CoAu2CuSn4 (P3m1), neutral Sn vacancy (next to 3 Au and 3 Cu), 32-atom cell by DFT-LDA → mean density of states in a window of roughly ±0.4 eV centred on EF 0.570 states/eV per atom
lacunar spinel AlV₄S₈ (F-43m) by r2SCAN+D3(BJ) → mean density of states in a window of roughly ±0.4 eV centred on EF 0.641 states/eV per atom